At the LAK level, the Pd-Au-Al compound Pd2AuAl (space group P4/mmm) shows a volume of the unit cell of 64.70 Å³, a number of atoms in the cell of 4 and a volume per atom of 16.18 Å³. According to MEAM (force field), the Li-Mg compound LiMg2 (space group P-6m2) has a cell volume V of 130.3 Å³ and a number of atoms in the cell of 6. At the r²SCAN level, the barium silver iodide BaAgI3 (space group C2/m) shows a volume of the unit cell of 833.5 Å³, a number of formula units Z of 4 and a volume per atom of 41.68 Å³. According to GGA-PBEsol, RhPdBi4 (space group P4/mmm) has a cell volume of 149.6 Å³ and a number of atoms in the cell of 6.